DFT results

compound & space group & theory & direct absorption onset at α = 1 μm⁻¹ [eV] & theoretical optical absorption onset relative to Eg [eV] & direct absorption onset at α = 10 μm⁻¹ [eV] & α_dir(589 nm) [per μm] & theoretical maximum power conversion efficiency of a 0.5 μm thick solar cell from direct absorption [%] \\
\hline
UTeO5 (uranyl tellurite) & Pbcm, No. 57 & r2SCAN shifted to the HSE06 gap + spin-orbit coupling & 3.79 & 0.21 & 4.62 & 0.00 & 0.4 \\
Zn4(C2O4)(PO4)2·2H2O & P21/c, No. 14 & r2SCAN+rVV10 shifted to the HSE06 gap & 5.50 & 0.20 & 6.81 & 0.00 & 0.0 \\
CsLaMgBr6 & P-31c, No. 163 & r2SCAN+rVV10 shifted to the HSE06 gap & 5.57 & 0.03 & 5.65 & 0.00 & 0.0 \\
Rb2MoO2F4 & Cmc21 & r2SCAN shifted to the HSE06 gap & 5.52 & 0.26 & 6.04 & 0.00 & 0.0 \\